DFT results

We ran HSE06 on C₂₄H₁₈BrCo₂KO₈ [P1̄] and found that its computed Eg (direct) is 3.23 eV, its computed band gap with SOC is 3.11 eV and its computed direct band gap with SOC is 3.11 eV. We ran PBEsol on Co1 Ir2 Y2 [Immm] (at 5 GPa) and found that its longest Y–X distance (X = first-shell neighbor) is 3.480 Å and its change in cell volume is -3.208 %. We ran r²SCAN+U on Mg1 O14 P4 V3 [P2₁/c] and found that its Mg-site Vzz is 1.98 ×10²¹ V/m², its ηQ(Mg) is 0.58, its magnitude of e²qQ/h at the Mg site is 9.53 MHz and its highest Mg NQR frequency is 2.70 MHz. We ran r²SCAN+rVV10 shifted to the HSE06 gap on C₁₄H₄N₄O₂S₂ [P2₁/c] and found that its refractive index at 589 nm for light polarized at 26° to a is 1.84, its principal index of refraction at λ = 589 nm with vibration direction 36° from c is 2.59 and its refractive index along the b axis at 589 nm is 2.80. When S6 Sb1 Sc2 Tl3 [C2/m] is calculated with r2SCAN, the formation energy per atom is -1.19 eV per atom. When Co2 Dy3 Si3 [Cmcm] is calculated with r2SCAN, the cell volume per atom is 18.1 Å³/atom. When Cu6 In1 Sn1 [P6̄m2] is calculated with PET-OMAD-S (machine-learned potential) (remark: without LO-TO splitting), the maximum zone-center phonon frequency (no LO-TO splitting) is 217 cm⁻¹. We ran r²SCAN+rVV10 on Ag1 Cl6 Tl1 Zn2 [C2/c] and found that its number of 6s electrons per thallium atom in filled states is 2.0, its normalized first moment of the occupied Tl 6s projected density of states about the VBM is -3.09 eV, its number of 6p electrons per thallium atom in filled states is 0.8, its number of 4d electrons per silver atom in filled states is 9.9, its normalized first moment of the occupied Ag 4d projected density of states about the VBM is -1.70 eV and its number of 3d electrons per zinc atom in filled states is 10. When BaZnCrF7 [P21/c] is calculated with r²SCAN+U, the rigidity modulus is 30.5 GPa, the elastic modulus (E) is 79.4 GPa, the Poisson's ratio ν is 0.30, the D_calc is 4.93 g cm⁻³, the hydrostatic bulk modulus is 66.2 GPa and the AU is 0.43. When Al1 F6 Ga1 [R3̄] (at 600 K) is calculated with r2SCAN, the lattice thermal conductivity along the a axis within a single 100 nm grain is 4.6 W/m·K, the intragrain lattice thermal conductivity along b for a grain size of 100 nm is 4.6 W/m·K and the phonon thermal conductivity in the c direction inside one 100 nm grain is 6.0 W/m·K. When AgInSe2 (I-42d) is measured, the thermal conductivity is 3 W/(m K) (298 K) and the thermal conductivity is 3 W/(m K) (chalcopyrite, 300 K). We ran r2SCAN on chalcopyrite AgInSe₂ and found that its frequency of the lowest Γ-point optical mode (negative values denote imaginary frequencies) is 24.24 cm⁻¹, its mean κ_lat (T = 300 K) is 0.986 W/m·K, its lattice thermal conductivity κ⊥ (normal to c) at 300 K is 0.998 W/m·K, its c-axis lattice thermal conductivity at 300 K is 0.960 W/m·K and its average lattice thermal conductivity of the isotopically pure crystal at 300 K is 0.989 W/m·K. When Pd1 Sb1 Zr1 [Pnma] is calculated with r2SCAN, the mean Zr Bader volume is 16.0 Å³, the mean Pd Bader volume is 19.5 Å³ and the mean Sb Bader volume is 23.6 Å³.